{"formula": "fluorite-type PbF2 (3 3 1) surface", "case": "terminated by F over Pb, from the bulk band edges", "xc": "r2SCAN meta-GGA", "surface ionisation energy [eV]": 6.72}
{"formula": "Sr2BeSi2O7 (2 0 1) surface", "sg": "P-421m, tetragonal", "xc": "r2SCAN meta-GGA", "surface ionisation energy [eV]": 5.66}
{"formula": "orthorhombic ZnSiN2 (1 0 0) surface", "case": "terminated by N over ZnSi, N and N, from the bulk band edges", "xc": "r2SCAN meta-GGA", "surface ionisation energy [eV]": 6.41}
{"formula": "Ca3Ti2O7", "sg": "I4/mmm", "case": "(100) surface, ending in Ca3Ti2O7 over Ca3Ti2O7, from the bulk band edges", "xc": "r2SCAN meta-GGA", "surface ionisation energy [eV]": 5.14}